First-principles data

| formula | symmetry | theory | result |
|---|---|---|---|
| Ag<sub>3</sub>AuSr<sub>2</sub>Zn<sub>4</sub> | #115 | r2SCAN | daylight through a 10 nm film 33 %; width of hyperbolic range 0.00 eV; mean interband ε2 from 800 to 2500 nm 35 |
| In<sub>0.625</sub>Al<sub>0.375</sub>As<sub>0.375</sub>P<sub>0.625</sub>/InP heterojunction on InP(110) | - | HSE06 with spin–orbit coupling | electron barrier from the first layer into the second -0.247 eV; hole barrier from the first layer into the second 0.062 eV; calculated first layer's gap 1.569 eV; calculated second layer's gap 1.384 eV |
| Mg<sub>30</sub>MnO<sub>32</sub>Ti | #123 | r²SCAN+U | volume 9 Å³/atom |
| NaYbSe2 | R-3m | r2SCAN | plasma frequency 1.43 eV; rms Fermi velocity 1.46 ×10⁵ m/s; resistivity times mean free path 52.7 ×10⁻¹⁶ Ω m²; lowest plasma frequency 0.37 eV; highest plasma frequency 1.74 eV; resistivity times mean free path along best axis 36.6 ×10⁻¹⁶ Ω m² |